First-principles data

Crystal & Space group & System & Functional & Result \\
\hline
Ba2WMoO8 & I-4 & - & r²SCAN & bulk-to-shear modulus ratio 2.45; longitudinal wave speed c$_{L}$ 4.18 km/s; shear-wave speed c$_{s}$ 2.15 km/s; average sound speed v$_{avg}$ 2.41 km/s; Debye temp. 280 K; minimum lattice thermal conductivity 0.72 W m-1 K-1 \\
In2Te2Se & I41md & electrons & r2SCAN+SOC & thermopower S with 1e+18 carriers/cm³ at 900 K -680 μV K⁻¹; thermopower S with 1e+19 carriers/cm³ at 900 K -483 μV K⁻¹; thermopower S with 1e+20 carriers/cm³ at 900 K -289 μV K⁻¹; thermopower S with 1e+21 carriers/cm³ at 900 K -114 μV K⁻¹ \\
SrGaN & P4/nmm & -2% uniaxial strain along [100] & r²SCAN & frequency of the lowest Γ-point optical mode (negative values denote imaginary frequencies) 57.10 cm⁻¹ \\
trigonal CoIr$_{2}$ & P$\bar{3}$m1 & - & r²SCAN & unscreened plasma frequency 6.74 eV; root mean square (RMS) electron velocity on the Fermi surface 4.63 ×10⁵ m/s; resistivity–mean free path product (ρλ) 5.72 ×10⁻¹⁶ Ω m²; lowest plasma frequency ω$_{p}$ 4.25 eV; Drude plasma energy (maximum over directions) 7.69 eV; figure of merit ρλ along the optimal transport axis 4.60 ×10⁻¹⁶ Ω m² \\
triclinic YMnGeO$_{5}$ & P$\bar{1}$ & - & r2SCAN+U & root-mean-square displacement of germanium atoms along a at 298 K 0.067 Å; rms displacement u$_{rms}$ of Ge along [010] at T = 298 K 0.061 Å; 298 K rms displacement ⟨u_c²⟩^(1/2) of germanium atoms 0.061 Å; root-mean-square displacement of oxygen atoms along a at 298 K 0.085 Å; rms displacement u$_{rms}$ of O along [010] at T = 298 K 0.085 Å; 298 K rms displacement ⟨u_c²⟩^(1/2) of oxygen atoms 0.084 Å \\
SrScSi4N7 & P63mc & - & r²SCAN & constant-volume specific heat capacity at 298 K 0.577 J/g·K \\
AgCu2In4 & R-3m & - & PET-OMat-S (machine-learned potential) & elastic tensor component C$_{44}$ 22.11 GPa; Poisson's ratio from the Hill-averaged bulk and shear moduli 0.354; v$_{L}$ (polycrystal) 3.202 km/s; isotropic aggregate V$_{S}$ 1.523 km/s; elastic-constant Debye temperature T$_{D}$ 183.0 K \\
Mg3Nb2N5 & C2/m & - & r²SCAN & modulus of elasticity in shear 162 GPa; modulus of elasticity 389 GPa \\